| Crystal | Symmetry | Case | Theory | 50% thermal conductivity accumulation frequency at 100 nm grain size [cm⁻¹] | 90% thermal conductivity accumulation frequency at 100 nm grain size [cm⁻¹] |
|---|---|---|---|---|---|
| AlF3 | Cmcm | at 300 K | r2SCAN meta-GGA | 170 | 448 |
| RhLiS2 | P-3m1, trigonal | absolute temperature 300 K | r2SCAN meta-GGA | 122 | 191 |